DFT results

At the DFT (r2SCAN) level, La8Co3Pd2 in C2/m shows an electrons per atom (filled shells, La 5d) of 2.1, a band centre from the Fermi level (filled shells, La 5d) of -1.70 eV, an electrons per atom (filled shells, La 4f) of 0.2, a band centre from the Fermi level (filled shells, La 4f) of -1.57 eV, an electrons per atom (filled shells, Co 3d) of 8.0 and a band centre from the Fermi level (filled shells, Co 3d) of -1.65 eV.
At the DFT (r2SCAN) level, trigonal Pd4Cu3As2 in P-3m1 shows an electrons per atom (filled shells, Pd 4d) of 9.3, a band centre from the Fermi level (filled shells, Pd 4d) of -3.25 eV, an electrons per atom (filled shells, Cu 3d) of 9.8, a band centre from the Fermi level (filled shells, Cu 3d) of -2.67 eV, an electrons per atom (filled shells, As 4s) of 1.7 and a band centre from the Fermi level (filled shells, As 4s) of -11.68 eV.
According to DFT (r2SCAN), Y12Fe3In2 in I4/mmm has an electrons per atom (filled shells, Y 4d) of 2.0, a band centre from the Fermi level (filled shells, Y 4d) of -1.35 eV, an electrons per atom (filled shells, Fe 3d) of 6.7, a band centre from the Fermi level (filled shells, Fe 3d) of -2.33 eV, an electrons per atom (filled shells, In 5s) of 1.2 and a band centre from the Fermi level (filled shells, In 5s) of -5.61 eV.
According to DFT (r2SCAN), monoclinic Na2Y2SnS6 in C2/m has an electrons per atom (filled shells, Y 4d) of 1.7, an electrons per atom (filled shells, Sn 5s) of 1.1, a band centre from the valence band top (filled shells, Sn 5s) of -7.28 eV, an electrons per atom (filled shells, Sn 5p) of 1.9, an electrons per atom (filled shells, S 3p) of 4.8 and a band centre from the valence band top (filled shells, S 3p) of -1.44 eV.
At the DFT (r2SCAN) level, HfZrGe2 in Pmc21 shows an electrons per atom (filled shells, Hf 5d) of 3.2, a band centre from the Fermi level (filled shells, Hf 5d) of -2.66 eV, an electrons per atom (filled shells, Zr 4d) of 3.2, a band centre from the Fermi level (filled shells, Zr 4d) of -2.51 eV, an electrons per atom (filled shells, Ge 4s) of 1.3 and a band centre from the Fermi level (filled shells, Ge 4s) of -9.65 eV.
At the DFT (r2SCAN) level, monoclinic NaCuUSe4 in P21/m shows an electrons per atom (filled shells, Cu 3d) of 9.6, a band centre from the Fermi level (filled shells, Cu 3d) of -2.44 eV, an electrons per atom (filled shells, U 6d) of 2.5, an electrons per atom (filled shells, U 5f) of 2.9, a band centre from the Fermi level (filled shells, U 5f) of -0.88 eV and an electrons per atom (filled shells, Se 4p) of 4.5.
According to r2SCAN+U, Ca2TiReO6 in P21/m has an electrons per atom (filled shells, Ti 3d) of 2.0, a band centre from the valence band top (filled shells, Ti 3d) of -5.05 eV, an electrons per atom (filled shells, Re 5d) of 4.6, a band centre from the valence band top (filled shells, Re 5d) of -3.93 eV, an electrons per atom (filled shells, O 2p) of 5.1 and a band centre from the valence band top (filled shells, O 2p) of -4.59 eV.
According to r2SCAN+rVV10, Cs3Ag2CaBr9 in P-3m1 has an electrons per atom (filled shells, Cs 5p) of 6.0, a band centre from the Fermi level (filled shells, Cs 5p) of -7.09 eV, an electrons per atom (filled shells, Ag 4d) of 9.6, a band centre from the Fermi level (filled shells, Ag 4d) of -3.68 eV, an electrons per atom (filled shells, Br 4p) of 5.6 and a band centre from the Fermi level (filled shells, Br 4p) of -1.84 eV.
According to r2SCAN+rVV10, orthorhombic Ba2GaTe in Cmcm has an electrons per atom (filled shells, Te 5s) of 1.9, a band centre from the Fermi level (filled shells, Te 5s) of -11.27 eV, an electrons per atom (filled shells, Te 5p) of 5.4 and a band centre from the Fermi level (filled shells, Te 5p) of -3.00 eV.
According to DFT (r2SCAN), tetragonal Ca2Cu4SnGe3 in P-4m2 has an electrons per atom (filled shells, Ge 4s) of 1.6, a band centre from the Fermi level (filled shells, Ge 4s) of -8.63 eV, an electrons per atom (filled shells, Ge 4p) of 3.5 and a band centre from the Fermi level (filled shells, Ge 4p) of -2.92 eV.
According to r2SCAN+rVV10, C12H16GaNO5W in P-1 has an electrons per atom (filled shells, Ga 4p) of 1.7, a band centre from the valence band top (filled shells, Ga 4p) of -2.27 eV, an electrons per atom (filled shells, W 5d) of 5.2, a band centre from the valence band top (filled shells, W 5d) of -2.03 eV, an electrons per atom (filled shells, C 2p) of 2.7 and a band centre from the valence band top (filled shells, C 2p) of -5.04 eV.
According to DFT (r2SCAN), hexagonal Zr5NiSn3 in P63/mcm has an electrons per atom (filled shells, Sn 5p) of 3.0 and a band centre from the Fermi level (filled shells, Sn 5p) of -2.55 eV.